Calculated properties

Crystal, Space group, Method, Splitting between the top two valence bands at the VBM [eV]
K3Ta(O2)4, I-42m, "a calculation of effective masses (r2SCAN on HSE06's structure, without spin-orbit coupling)", 0.26